Calculations on Ca23PbW7PoO48 in P-1, triclinic with r²SCANh yield a calculated E_gap of 1.2 eV.